Formula, Symmetry, System, Functional, Remark, Result
ScAl₃C₃, "P6₃/mmc, no. 194", valence-band holes, r²SCAN+SOC, "The undoped crystal's own electrons and holes change the coefficient by 10 μV/K or more up to 10¹⁹ per cm³ at 600 K and up to 10²⁰ at 900 K, and the second set's often at heavier doping and lower temperature too. Those values, of which some even have their sign reversed, hang on the gap, and on giving electrons and holes the same relaxation time. r2SCAN usually makes a gap too narrow. HSE06 gives these bands a gap of 0.74 eV", Seebeck coefficient S at T = 600 K and doping concentration 1e+19 cm⁻³ 238 μV K⁻¹; Seebeck coefficient S at T = 600 K and doping concentration 1e+20 cm⁻³ 132 μV K⁻¹
C₁₀H₁₈O₄Pb, "P1̄, no. 2", electron carriers, HSE06+SOC, "The electrons are so heavy that they may hop rather than move in bands, which the calculation assumes", Seebeck coefficient S at T = 600 K and doping concentration 1e+18 cm⁻³ -696 μV K⁻¹; Seebeck coefficient S at T = 600 K and doping concentration 1e+19 cm⁻³ -498 μV K⁻¹; Seebeck coefficient S at T = 600 K and doping concentration 1e+20 cm⁻³ -298 μV K⁻¹; Seebeck coefficient S at T = 600 K and doping concentration 1e+21 cm⁻³ -96 μV K⁻¹
SnTa2O6, C2/m, holes, r²SCAN+SOC, -, Seebeck coefficient S at T = 600 K and doping concentration 1e+18 cm⁻³ 743 μV K⁻¹; Seebeck coefficient S at T = 600 K and doping concentration 1e+19 cm⁻³ 545 μV K⁻¹; Seebeck coefficient S at T = 600 K and doping concentration 1e+20 cm⁻³ 348 μV K⁻¹; Seebeck coefficient S at T = 600 K and doping concentration 1e+21 cm⁻³ 158 μV K⁻¹
YSc₃O₆, "Ia3̄, no. 206", electron carriers, r²SCAN+SOC, -, Seebeck coefficient S at T = 600 K and doping concentration 1e+18 cm⁻³ -593 μV K⁻¹; Seebeck coefficient S at T = 600 K and doping concentration 1e+19 cm⁻³ -396 μV K⁻¹; Seebeck coefficient S at T = 600 K and doping concentration 1e+20 cm⁻³ -206 μV K⁻¹; Seebeck coefficient S at T = 600 K and doping concentration 1e+21 cm⁻³ -64 μV K⁻¹
Ba₂CaPd₃O₆, "Fmmm, no. 69", valence-band holes, HSE06+SOC, -, Seebeck coefficient S at T = 600 K and doping concentration 1e+18 cm⁻³ 736 μV K⁻¹; Seebeck coefficient S at T = 600 K and doping concentration 1e+19 cm⁻³ 538 μV K⁻¹; Seebeck coefficient S at T = 600 K and doping concentration 1e+20 cm⁻³ 339 μV K⁻¹; Seebeck coefficient S at T = 600 K and doping concentration 1e+21 cm⁻³ 133 μV K⁻¹
YCrO4F, C2/m, electrons, r²SCAN+SOC, -, Seebeck coefficient S at T = 600 K and doping concentration 1e+18 cm⁻³ -699 μV K⁻¹; Seebeck coefficient S at T = 600 K and doping concentration 1e+19 cm⁻³ -501 μV K⁻¹; Seebeck coefficient S at T = 600 K and doping concentration 1e+20 cm⁻³ -307 μV K⁻¹; Seebeck coefficient S at T = 600 K and doping concentration 1e+21 cm⁻³ -139 μV K⁻¹
ScH3, Fm-3m, holes, HSE06+SOC, -, Seebeck coefficient S at T = 600 K and doping concentration 1e+18 cm⁻³ -13 μV K⁻¹; Seebeck coefficient S at T = 600 K and doping concentration 1e+19 cm⁻³ -13 μV K⁻¹; Seebeck coefficient S at T = 600 K and doping concentration 1e+20 cm⁻³ -12 μV K⁻¹; Seebeck coefficient S at T = 600 K and doping concentration 1e+21 cm⁻³ -4 μV K⁻¹
Sr₅Ga₆O₁₄, "P2₁/c, no. 14", electron carriers, r²SCAN+SOC, -, Seebeck coefficient S at T = 600 K and doping concentration 1e+18 cm⁻³ -456 μV K⁻¹; Seebeck coefficient S at T = 600 K and doping concentration 1e+19 cm⁻³ -262 μV K⁻¹; Seebeck coefficient S at T = 600 K and doping concentration 1e+20 cm⁻³ -100 μV K⁻¹
ε-VO(PO₄), "Cc, no. 9", valence-band holes, r²SCAN+SOC, -, Seebeck coefficient S at T = 600 K and doping concentration 1e+18 cm⁻³ 789 μV K⁻¹; Seebeck coefficient S at T = 600 K and doping concentration 1e+19 cm⁻³ 591 μV K⁻¹; Seebeck coefficient S at T = 600 K and doping concentration 1e+20 cm⁻³ 393 μV K⁻¹; Seebeck coefficient S at T = 600 K and doping concentration 1e+21 cm⁻³ 196 μV K⁻¹
SbS2, C2/m, electrons, r²SCAN+SOC, "The undoped crystal's own electrons and holes change the coefficient by 10 μV/K or more up to 10¹⁸ per cm³ at 900 K, and the second set's often at heavier doping and lower temperature too. Those values hang on the gap, and on giving electrons and holes the same relaxation time. r2SCAN usually makes a gap too narrow. HSE06 gives these bands a gap of 1.34 eV", Seebeck coefficient S at T = 600 K and doping concentration 1e+18 cm⁻³ -599 μV K⁻¹; Seebeck coefficient S at T = 600 K and doping concentration 1e+19 cm⁻³ -403 μV K⁻¹; Seebeck coefficient S at T = 600 K and doping concentration 1e+20 cm⁻³ -221 μV K⁻¹; Seebeck coefficient S at T = 600 K and doping concentration 1e+21 cm⁻³ -83 μV K⁻¹
SrAl₂GeO₆, "C2/c, no. 15", electron carriers, r²SCAN+SOC, -, Seebeck coefficient S at T = 600 K and doping concentration 1e+18 cm⁻³ -480 μV K⁻¹; Seebeck coefficient S at T = 600 K and doping concentration 1e+19 cm⁻³ -284 μV K⁻¹; Seebeck coefficient S at T = 600 K and doping concentration 1e+20 cm⁻³ -114 μV K⁻¹
skippenite (Bi₂TeSe₂), -, electron carriers, r²SCAN+SOC, "The undoped crystal's own electrons and holes change the coefficient by 10 μV/K or more up to 10¹⁸ per cm³ at 300 K, up to 10¹⁹ at 600 K and up to 10²⁰ at 900 K, and the second set's often at heavier doping and lower temperature too. Those values hang on the gap, and on giving electrons and holes the same relaxation time. r2SCAN usually makes a gap too narrow. HSE06 gives these bands a gap of 0.19 eV", Seebeck coefficient S at T = 600 K and doping concentration 1e+18 cm⁻³ -67 μV K⁻¹; Seebeck coefficient S at T = 600 K and doping concentration 1e+19 cm⁻³ -120 μV K⁻¹; Seebeck coefficient S at T = 600 K and doping concentration 1e+20 cm⁻³ -86 μV K⁻¹
PtP₂O₇, "P2₁/c, no. 14", electron carriers, HSE06+SOC, -, Seebeck coefficient S at T = 600 K and doping concentration 1e+18 cm⁻³ -645 μV K⁻¹; Seebeck coefficient S at T = 600 K and doping concentration 1e+19 cm⁻³ -447 μV K⁻¹; Seebeck coefficient S at T = 600 K and doping concentration 1e+20 cm⁻³ -254 μV K⁻¹; Seebeck coefficient S at T = 600 K and doping concentration 1e+21 cm⁻³ -113 μV K⁻¹
brannerite-type CdV₂O₆, "C2/m, no. 12", electron carriers, HSE06+SOC, -, Seebeck coefficient S at T = 600 K and doping concentration 1e+18 cm⁻³ -811 μV K⁻¹; Seebeck coefficient S at T = 600 K and doping concentration 1e+19 cm⁻³ -613 μV K⁻¹; Seebeck coefficient S at T = 600 K and doping concentration 1e+20 cm⁻³ -415 μV K⁻¹; Seebeck coefficient S at T = 600 K and doping concentration 1e+21 cm⁻³ -222 μV K⁻¹
BaGeTeO₆, "P312, no. 149", electron carriers, r²SCAN+SOC, -, Seebeck coefficient S at T = 600 K and doping concentration 1e+18 cm⁻³ -497 μV K⁻¹; Seebeck coefficient S at T = 600 K and doping concentration 1e+19 cm⁻³ -301 μV K⁻¹; Seebeck coefficient S at T = 600 K and doping concentration 1e+20 cm⁻³ -128 μV K⁻¹
delta′-SrSiO₃, -, valence-band holes, r²SCAN+SOC, "The holes are so heavy that they may hop rather than move in bands, which the calculation assumes", Seebeck coefficient S at T = 600 K and doping concentration 1e+18 cm⁻³ 778 μV K⁻¹; Seebeck coefficient S at T = 600 K and doping concentration 1e+19 cm⁻³ 580 μV K⁻¹; Seebeck coefficient S at T = 600 K and doping concentration 1e+20 cm⁻³ 380 μV K⁻¹; Seebeck coefficient S at T = 600 K and doping concentration 1e+21 cm⁻³ 175 μV K⁻¹